- Ba2GdCu5S6 in No. 12: r²SCAN per-atom electron population of the occupied Ba(5p) states 6.0, normalized first moment of the occupied Ba 5p projected density of states about the VBM -13.25 eV, per-atom electron population of the occupied Gd(5d) states 2.0, per-atom electron population of the occupied Gd(4f) states 7.1, normalized first moment of the occupied Gd 4f projected density of states about the VBM -5.09 eV, per-atom electron population of the occupied Cu(3d) states 9.8